DFT results

[r²SCAN+rVV10] Ba4RhP (C2/m): energy cost of exfoliation per unit area (ΔE_exf) = 30.3 meV Å⁻², E_exfol/atom = 183 meV per atom, E_exf (lower-energy stacking) = 30.7 meV Å⁻²